First-principles data

When the La(Sr) defect in orthorhombic Sr2GaAlSe5 (strontium gallium aluminum selenide) (#36) (Wyckoff position 4a at (0, 0.12, 0.38), chemical potentials most favourable to the defect) is calculated with r2SCAN+rVV10 with HSE06 band edges, the formation energy with Fermi level at valence band top (charge +1) is -1.27 eV and the formation energy with Fermi level at valence band top (charge 0) is 0.96 eV.
We ran r2SCAN+rVV10 with HSE06 band edges on SrO2 (001)/In2S3 (001) and found that its valence offset (film less substrate) is 0.286 eV and its conduction offset (film less substrate) is 3.06 eV.
We ran r2SCAN+U on monoclinic Co2V2O5(SeO3)2 (#11) and found that its net moment is 0.00 μB per atom.
When monoclinic CaTaF7 (calcium tantalum fluoride) (#11) is calculated with DFT-r2SCAN, the rms displacement along one axis at 298 K (Ca) is 0.106 Å, the rms displacement along one axis at 298 K (Ta) is 0.083 Å and the rms displacement along one axis at 298 K (F) is 0.124 Å.
We ran DFT-r2SCAN on Pr6Fe13As (I4/mcm) and found that its net moment without 4f moments is 0.00 μB per formula unit.
We ran r2SCAN+rVV10 on monoclinic La4IrNSe2 (#10) and found that its plasma frequency is 2.21 eV, its rms Fermi velocity is 2.93 ×10⁵ m/s, its resistivity times mean free path is 32.6 ×10⁻¹⁶ Ω m², its lowest plasma frequency is 1.90 eV, its highest plasma frequency is 2.63 eV and its resistivity times mean free path along best axis is 25.6 ×10⁻¹⁶ Ω m².
We ran r2SCAN+rVV10 on RuAl (111) on a hexagonal ZnS (0001)A [4H polytype] substrate and found that its shortest distance across is 2.15 Å and its interface dipole is -0.35 eV.
We ran PBEsol+DMFT on orthorhombic HfNb2Cr2N5 (hafnium niobium chromium nitride) (#44) and found that its largest lasting moment of a d shell in the paramagnet is 2.057 μB and its largest instantaneous moment of a d shell is 2.571 μB.
When orthorhombic SrAu3 intermetallic (#47) is calculated with DFT-r2SCAN, the reflectance (450 nm) is 49 %, the reflectance (550 nm) is 50 %, the reflectance (633 nm) is 50 % and the reflectance (650 nm) is 50 %.
When rhombohedral Ba2RuPdGa6 intermetallic (#166) is calculated with DFT-r2SCAN, the interband ε2 (3 eV) is 15 and the interband ε2 (5 eV) is 5.9.
We ran DFT-r2SCAN on tetragonal YPdAs2 (yttrium palladium arsenide) (#139) and found that its electrons per atom (filled shells, Y 4d) is 2.1, its electrons per atom (filled shells, Pd 4d) is 9.3, its band centre from the Fermi level (filled shells, Pd 4d) is -3.40 eV, its electrons per atom (filled shells, As 4s) is 1.6, its band centre from the Fermi level (filled shells, As 4s) is -11.20 eV and its electrons per atom (filled shells, As 4p) is 3.6.
We ran DFT-r2SCAN on Zn5Ga12Al2 (C2/m) and found that its mean Bader basin volume (Zn) is 16.6 Å³, its mean Bader basin volume (Ga) is 19.7 Å³ and its mean Bader basin volume (Al) is 14.1 Å³.